CsCl-type PdCu, biaxially strained by +2.4% in the (001) plane, cell otherwise fixed; DFT-PBEsol; mean distance to the nearest neighbour 2.606 Å; shortest distance from Cu to its first shell of neighbours 2.606 Å; longest distance from Cu to its first shell of neighbours 2.606 Å
TiPdSi₂ (P2₁/m), (0 1 0) surface plane, 7.0 Å thick film; DFT-PBEsol; mean distance to the nearest neighbour 2.418 Å; distance between the film's outermost nuclei 5.659 Å; shortest distance between two atoms 2.319 Å
TiGeSi (P2/c), (0 0 1) surface plane, 6.1 Å thick film; DFT-PBE; mean distance to the nearest neighbour 2.524 Å; distance between the film's outermost nuclei 5.280 Å; shortest distance between two atoms 2.456 Å
NiGa (Pm3̄m), constrained to the RuGa lattice; DFT-PBEsol; mean distance to the nearest neighbour 2.589 Å; mean distance from the Ni site to its 8 nearest neighbours 2.589 Å
AlB₃N₄ (P4̄3m), +2.25% [110]/[001] shear strain; DFT-PBEsol; mean distance to the nearest neighbour 1.624 Å; shortest distance from B to its first shell of neighbours 1.601 Å; longest distance from B to its first shell of neighbours 1.634 Å
TiO₂(B), (1 1 0) surface plane, 10.6 Å thick film; DFT (LDA); mean distance to the nearest neighbour 1.811 Å; distance between the film's outermost nuclei 9.679 Å; shortest distance between two atoms 1.745 Å
CaF₂ (Fm3̄m), biaxially strained by -3% in the (001) plane, cell otherwise fixed; DFT-PBEsol; mean distance to the nearest neighbour 2.302 Å; shortest distance from F to its first shell of neighbours 2.302 Å; longest distance from F to its first shell of neighbours 2.302 Å
GaB₂N₂P (I4̄m2), constrained to the AlB₂N₂P lattice; DFT-PBEsol; mean distance to the nearest neighbour 1.758 Å; mean distance from the Ga site to its 4 nearest neighbours 1.902 Å
Zr3GeO8 (I-42m), +2% uniaxial strain along [110], other dimensions held; DFT-PBE; mean distance to the nearest neighbour 1.969 Å; shortest distance from O to its first shell of neighbours 1.799 Å; longest distance from O to its first shell of neighbours 2.212 Å
TiVO₄, 2D sheet, in-plane εxx = εyy = +1.6%; DFT-PBEsol; mean distance to the nearest neighbour 1.944 Å; height between the outermost atoms 1.894 Å; shortest distance from Ti to its first shell of neighbours 1.960 Å; longest distance from Ti to its first shell of neighbours 1.981 Å
cubic K₃Bi (Fm3̄m), constrained to the K₃Sb lattice; DFT-PBEsol; mean distance to the nearest neighbour 3.637 Å; mean distance from the Bi site to its 8 nearest neighbours 3.637 Å
HfPdPb (F4̄3m), constrained to the HfPdSn lattice; DFT-PBEsol; mean distance to the nearest neighbour 2.718 Å; mean distance from the Pb site to its 4 nearest neighbours 2.718 Å